According to r2SCAN, rhombohedral In3Te2 (R-3m, rhombohedral) has an enthalpy of formation of -0.34 eV atom⁻¹. At the r2SCAN level, cubic potassium hexahydro-closo-hexaborate (K2B6H6) (Fm-3m, cubic) shows a position of the strongest infrared absorption band of 2548 cm⁻¹, an infrared intensity I_IR of the strongest IR-active phonon of 1372 km/mol, a ΣI_IR of 1804 km/mol and a maximum polar LO phonon wavenumber of 2558 cm⁻¹. According to HSE06, C2H6AlCl3Se (Pbcm) has a calculated lowest direct bandgap of 6.10 eV and a calculated energy gap including spin-orbit interaction of 5.98 eV. According to r2SCAN, interstitial O in alpha-MgPd3 (I4/mmm) has an O binding energy (one added atom) of 0.73 eV, a partial atomic volume of a single added O atom of 8.8 Å^3 and a net cell magnetic moment change ΔM for one added O atom of 0.00 Bohr magnetons. According to r²SCAN+rVV10, cubic zinc selenide (100)/tetragonal copper cadmium germanium selenide (001) has a work of separation W_sep of 0.999 J m-2, a shortest interfacial contact distance of 2.38 Å and an interface dipole (ID) of 0.627 eV. According to HSE06 + SOC, orthorhombic BiSbTe (Pnma, orthorhombic) has an undoped c-axis Seebeck coefficient at 300 K of 32 μV/K, an undoped c-axis Seebeck coefficient at 600 K of 35 μV/K and an undoped c-axis Seebeck coefficient at 900 K of 20 μV/K. According to r2SCAN, Ca2LaGa3 (Cmmm) has a Re ε_r at 633 nm wavelength of -6.3 and an ε_2 at 633 nm of 23. At the r²SCAN + SOC level, electrons in CaAgP (P-62m) (remark: The undoped crystal's own electrons and holes change the coefficient by 10 μV/K or more up to 10¹⁸ per cm³ at 300 K, up to 10¹⁹ at 600 K and up to 10¹⁹ at 900 K, and the second set's often at heavier doping and lower temperature too. Those values, of which some even have their sign reversed, hang on the gap, and on giving electrons and holes the same relaxation time. r2SCAN usually makes a gap too narrow. HSE06 gives these bands a gap of 0.18 eV) shows a Seebeck coefficient (1e+18 cm⁻³ doping, 300 K) of -26 μV/K, a Seebeck coefficient (1e+19 cm⁻³ doping, 300 K) of -50 μV/K and a Seebeck coefficient (1e+20 cm⁻³ doping, 300 K) of -23 μV/K. At the r²SCAN+rVV10 level, monoclinic RbAgRuBr6 (C2, monoclinic) shows an energy above the convex hull of 81 meV/atom, an atomization energy per atom of 2.87 eV atom⁻¹ and a mass per unit volume of 4.27 g/cm³. At the r²SCAN+rVV10 level, rhombohedral Bi4Se3(0001)/trigonal calcium magnesium nitride (0001) (remark: this method failed a lab check: work of separation) shows a work of separation W_sep of 0.55 J m-2. According to PBEsol, tetragonal Ba4MgIn (P4/mmm, tetragonal) has an enthalpy of formation of -0.19 eV atom⁻¹. According to r²SCAN+U, monoclinic KNa2CrF6 (P21/c, monoclinic) has an electric field gradient V_zz at K of -4.17 ×10²¹ V/m², an asymmetry parameter η of the K EFG tensor of 0.37, an absolute value of the nuclear quadrupole coupling constant of potassium of 6.09 MHz, a highest-frequency K NQR line of 3.11 MHz, an electric field gradient V_zz at Na of -0.90 ×10²¹ V/m² and an asymmetry parameter η of the Na EFG tensor of 0.35. According to r²SCAN-L, tetragonal NbNi2Cu (I4/mmm, tetragonal) has an average DOS within approximately ±0.2 eV of the Fermi level of 0.928 states/eV per atom and a Fermi velocity averaged over the Fermi surface of 1.803 10⁵ m/s. According to r²SCAN+rVV10, cubic carbon(110)/chalcopyrite copper aluminum ditelluride (110) has a shortest interfacial contact distance of 1.98 Å. At the r²SCAN+rVV10 level, chalcopyrite cadmium tin arsenide shows a reflectivity (450 nm) of 34 %, a reflectivity (550 nm) of 38 %, a reflectivity (633 nm) of 43 % and a reflectivity (650 nm) of 43 %. According to r2SCAN, monoclinic YNb3O6 (Cm, monoclinic) has an enthalpy of formation of -2.78 eV atom⁻¹. According to MACE-MPA-0 (machine-learned potential), the (110) surface of HfTaC2 (P4/nmm) (9.0 Å film) has a specific surface energy of 1.94 J m-2. According to r2SCAN, Sc4AuPSe2 (P2/m) has a stiffness coefficient c44 of 53.8 GPa, a stiffness coefficient c55 of 55.8 GPa, a stiffness coefficient c66 of 44.3 GPa, a stiffness coefficient c15 of -19.5 GPa, a stiffness coefficient c25 of 21.8 GPa and a stiffness coefficient c35 of 2.4 GPa. At the r2SCAN level, SrAsO3 (P1) shows a Fröhlich coupling constant α for electrons of 4.13, an electron polaron binding energy of 194 meV, a conduction-band polaron mass of 3.1 m_e, a Fröhlich α (holes) of 9.59 and a mean polar LO phonon energy of 44 meV. At the r2SCAN level, SrIrF6 (P-1) shows a modulus of elasticity in shear of 27.2 GPa, a modulus of elasticity in tension of 69.6 GPa, a Poisson ratio (ν) of 0.28, a mass per unit volume of 6.34 g/cm³, a K of 51.4 GPa and a universal anisotropy factor A_U of 0.50. At the r²SCAN + SOC level, SrHfS3 (R3c) shows a valence-band spin splitting Δ_v of 0.00 meV, a spin-splitting coefficient α_VB of 0.13 eV Å, a conduction-band split-off energy of 0.21 eV, a conduction-electron spin splitting of 24 meV and a CB spin-splitting coefficient α of 0.40 eV Å. According to r2SCAN, the (10-11) surface plane of rhombohedral Lu3Fe7Co2 (R-3m, rhombohedral) has a WF of 3.28 eV. According to PBEsol, orthorhombic Hf2Ti2N4SO (Amm2, orthorhombic) has an enthalpy of formation of -1.74 eV atom⁻¹. At the MACE-MPA-0 (machine-learned potential) level, niobium substituting for molybdenum (NbMo) in orthorhombic MoRu5 (Amm2, orthorhombic) (1 in 6) shows a substitutional energy of -0.13 eV. At the r2SCAN level, Ti2GaN (R-3m) (at 20 GPa) shows a ΔV/V_0 of -9.211 %. According to rev-vdW-DF2, cyanospinel potassium tetracyanomercurate has an isotropic shear modulus of 2.26 GPa, an orientation-averaged Young's modulus of 6.50 GPa, a Poisson coefficient ν in the isotropic approximation of 0.437, a C11 of 21.9 GPa, a C12 of 15.0 GPa and a C13 of 15.0 GPa. According to r²SCAN with hybrid band edges, Sc0.9Hf0.1O1.55 in contact with ML molybdenum disulfide (remark: a learned potential made the glass; this method failed its lab check) has a ΔE_c (Sc0.9Hf0.1O1.55 minus MoS2) of 2.946 eV and a ΔE_v (barrier for holes from MoS2 into Sc0.9Hf0.1O1.55) of 0.813 eV. At the r2SCAN level, orthorhombic Ca3Pd2Zn9 (Immm, orthorhombic) shows a ħω_p of 4.60 eV, an RMS Fermi velocity of 5.86 ×10⁵ m/s, a ρλ of 14.9 ×10⁻¹⁶ Ω m², a ħω_p,min of 3.77 eV, a maximum plasma frequency of 5.37 eV and a best-axis ρλ of 11.2 ×10⁻¹⁶ Ω m². At the r2SCAN level, tetragonal Y3Ir2Pd (P4/mmm, tetragonal) shows an Y 4d partial density of states at the Fermi level per eV per Y atom of 0.30, an Ir 5d partial density of states at the Fermi level per eV per Ir atom of 0.36 and a Pd 4d partial density of states at the Fermi level per eV per Pd atom of 0.12. According to r2SCAN, cubic MgNiRhAl (F-43m, cubic) has a ħω_p of 5.43 eV, an RMS Fermi velocity of 5.89 ×10⁵ m/s and a ρλ of 12.1 ×10⁻¹⁶ Ω m². At the r²SCAN+rVV10 with HSE06 band edges level, nitrogen substituting for tellurium (NTe) in tetragonal Cu2MgSnTe4 (I-4, tetragonal) shows a (0/-) acceptor level above the valence band of 0.05 eV and a (0/-) acceptor level below the conduction band of 0.66 eV. At the r2SCAN level, Ti2AgAu (P4mm) shows a density of states at the Fermi energy of 0.50 per eV per atom.